Calculated properties

Within DFT (r2SCAN), SrCa$_{2}$Mg$_{9}$ (space group R$\bar{3}$m) is found to have an interband ε2 (0.5 eV) of 66, an interband ε2 (0.75 eV) of 67, an interband ε2 (1 eV) of 41, an interband ε2 (1.25 eV) of 23, an interband ε2 (1.5 eV) of 13 and an interband ε2 (2 eV) of 10. Within DFT (r2SCAN), CaRhIn$_{6}$ (space group P4/mmm) is found to have a resistivity times mean free path along worst axis of 19.3 ×10⁻¹⁶ Ω m². Within r2SCAN+U+rVV10, RbAgCoCl4 (space group P21/m) is found to have a field gradient Vzz (Co) of 0.68 ×10²¹ V/m², a field gradient's asymmetry (Co) of 0.09, a quadrupole coupling size (Co) of 6.91 MHz and a highest NQR line (Co) of 1.48 MHz. Gd and Sn on each other's sites in pyrochlore gadolinium stannate (charge: 0) was studied in DFT (r2SCAN), where its energy to exchange two nearby atoms equals 3.24 eV. An In vacancy in ordered AgIn$_{0.5}$Ga$_{0.5}$S$_{2}$ (space group I$\bar{4}$) was studied in hybrid DFT (HSE06) (remark: further charges may be stable), where its transition level above valence band (+3/+1) equals 0.23 eV and its transition level below conduction band (+3/+1) equals 1.60 eV. EuPdGe$_{3}$ (space group I4mm) was studied in DFT (r2SCAN), where its field gradient Vzz (Eu) equals 1.63 ×10²¹ V/m², its field gradient's asymmetry (Eu) equals 0.00, its quadrupole coupling size (Eu) equals 35.6 MHz, its highest NQR line (Eu) equals 10.7 MHz, its field gradient Vzz (Pd) equals -2.47 ×10²¹ V/m² and its field gradient's asymmetry (Pd) equals 0.00. Within DFT (r2SCAN), a random alloy of CaSn$_{x}$Zr$_{1-x}$O$_{3}$ (x = 0.75) (space group Pnma) is found to have a volume of 13 Å³ per atom. BiOF (space group P21/c) was studied in DFT (r2SCAN), where its energy above hull equals 30 meV/atom, its cohesive energy equals 3.92 eV/atom, its density equals 8.05 g/cm³ and its formation energy with spin-orbit coupling equals -1.752 eV/atom. When BiOF (zavaritskite, P4/nmm) is measured, the density is 9.21 g/cm³ (calculated from X-ray cell). Within DFT (r2SCAN), YPd5Si2 (space group Immm) is found to have a resistivity times mean free path along worst axis of 25.3 ×10⁻¹⁶ Ω m². Within DFT (r2SCAN), Gd$_{2}$OSe$_{2}$ (space group Pnma) is found to have a rms displacement along one axis at 0 K (Gd) of 0.034 Å, a rms displacement along one axis at 0 K (O) of 0.055 Å and a rms displacement along one axis at 0 K (Se) of 0.042 Å. Cu2Au4Zn3 (space group C2/m) was studied in DFT (r2SCAN), where its shear modulus equals 27.1 GPa, its Young's modulus equals 76.3 GPa, its Poisson ratio equals 0.41, its density equals 13.7 g/cm³, its hydrostatic bulk modulus equals 138 GPa and its universal anisotropy index equals 1.4. Within r2SCAN shifted to the HSE06 gap, Sr2(BO3)Br (space group P-3m1) is found to have an onset of direct absorption at 1 per μm of 5.94 eV, a calculated onset above band gap of 1.22 eV, an onset of direct absorption at 10 per μm of 6.85 eV, a direct absorption at 589 nm of 0.00 per μm and an efficiency of an ideal solar cell 0.5 μm thick by direct absorption of 0.0 %. Sr$_{5}$Ni$_{2}$Zn$_{5}$ (space group C2/m) was studied in DFT (r2SCAN), where its interband ε2 (3 eV) equals 6.0 and its interband ε2 (5 eV) equals 2.6. ZrAgAu$_{2}$ (space group Pmmn) was studied in DFT (r2SCAN), where its calculated band gap equals 0.0 eV. Mn$_{4}$CoNi$_{3}$Ge$_{4}$ (space group Pm) was studied in DFT (r2SCAN), where its electrons per atom (filled shells, Mn 3d) equals 5.6, its band centre from the Fermi level (filled shells, Mn 3d) equals -3.13 eV, its electrons per atom (filled shells, Co 3d) equals 8.0, its band centre from the Fermi level (filled shells, Co 3d) equals -2.11 eV, its electrons per atom (filled shells, Ni 3d) equals 8.9 and its band centre from the Fermi level (filled shells, Ni 3d) equals -2.35 eV. Y$_{2}$Pd$_{3}$AuSn$_{4}$ (space group P$\bar{4}$m2) was studied in DFT (r2SCAN) (remark: metallic, and in good metals electrons carry most of the heat), where its longitudinal sound speed equals 3.77 km/s, its transverse sound speed equals 1.46 km/s, its mean sound speed equals 1.65 km/s, its Debye temperature equals 176 K and its minimum lattice thermal conductivity equals 0.47 W/(m K). Within DFT (r2SCAN), YSb$_{3}$Se$_{6}$ (space group P2$_{1}$/m) is found to have a formation energy of -0.8 eV per atom. monoclinic K3CeBi2Te6 (space group C2/m) was studied in r2SCAN+rVV10, where its site moments (Ce) equals 1.05 μB. Within DFT (r2SCAN), Cm$_{3}$Si$_{2}$S$_{8}$Br (space group C2/c) is found to have a calculated band gap with spin-orbit coupling of 2.45 eV. Within r2SCAN+rVV10, monolayer GeS supported on Pt$_{3}$Sn(111) (remark: the sheet didn't stay whole) is found to have a unrelaxed work of separation of 1.864 J/m², a spacing of 2.397 Å, a work function of the contact of 5.250 eV and a change of vacuum level on adding the sheet of -0.864 eV. NiPtF$_{6}$ (space group P$\bar{3}$1c) was studied in r2SCAN+U, where its mean phonon frequency (Ni) equals 227 cm-1, its mean phonon frequency (Pt) equals 199 cm-1 and its mean phonon frequency (F) equals 349 cm-1. Within r2SCAN+rVV10, silicon monoselenide (SiSe) (space group Cmc2$_{1}$) (for T = 600 K) is found to have a median speed (heat carriers along the worst direction) of 1.4 km/s and a median lifetime (heat carriers along the worst direction) of 26 ps. Within r2SCAN+rVV10, demicheleite-(Br) (bismuth sulfobromide) (for T = 300 K) is found to have a median speed (heat carriers along the worst direction) of 0.83 km/s and a median lifetime (heat carriers along the worst direction) of 16 ps. monolayer BiOI on VS2 was studied in r2SCAN+rVV10, where its unrelaxed work of separation equals 0.264 J/m², its spacing equals 3.38 Å and its work function of the contact equals 5.67 eV. Y$_{2}$BiO$_{2}$ (space group I4/mmm) was studied in DFT (r2SCAN), where its unscreened plasma energy of free electrons equals 4.81 eV, its least unscreened plasma energy over polarisations equals 0.27 eV, its lowest plasmon equals 2.31 eV, its width of clear window above plasmon equals 0.40 eV and its sunlight absorbed by an opaque piece equals 46 %. The (10$\bar{1}$1) face of Ce$_{3}$Rh$_{2}$ (space group R$\bar{3}$) (13.4-Å-thick slab) was studied in MACE-MPA-0 (machine-learned potential), where its surface energy equals 0.8 J/m². V12Cu6Si11 (space group C2/c) (no spin) was studied in DFT (r2SCAN), where its volume equals 13 Å³ per atom. Y$_{3}$Zr$_{3}$CuTe$_{2}$ (space group P$\bar{6}$2m) was studied in DFT (r2SCAN), where its shear modulus equals 50.8 GPa, its Young's modulus equals 126 GPa, its Poisson ratio equals 0.24, its density equals 6.48 g/cm³, its hydrostatic bulk modulus equals 78.8 GPa and its universal anisotropy index equals 0.21. Sc$_{2}$Co$_{3}$Sn (space group P6$_{3}$/mmc) was studied in DFT (r2SCAN), where its quadrupole coupling size (Co) equals 6.54 MHz and its highest NQR line (Co) equals 1.34 MHz. Within DFT (r2SCAN), Rh$_{2}$CuGe (space group P4/mmm) is found to have a volume of 13 Å³ per atom. Within DFT (r2SCAN), Ag$_{2}$AsS$_{3}$ (space group Imm2) is found to have a formation energy of -0.1 eV per atom. Within r2SCAN+rVV10, monoclinic CsScC6Te2 (space group P2_1/m) is found to have a formation energy of -0.5 eV per atom.